Calculated properties

compound; space group; theory; result
orthorhombic Mn3B4; Immm; r2SCAN; "states at the Fermi level per eV per atom of its element (Mn 3d) 0.46; states at the Fermi level per eV per atom of its element (B 2p) 0.093"
rhombohedral Ra4GdIr3O12; R-3m; r2SCAN; "states at the Fermi level per eV per atom of its element (Ra 6d) 0.060; states at the Fermi level per eV per atom of its element (Gd 5d) 0.059; states at the Fermi level per eV per atom of its element (Gd 4f) 0.031; states at the Fermi level per eV per atom of its element (Ir 5d) 1.19; states at the Fermi level per eV per atom of its element (O 2p) 0.24"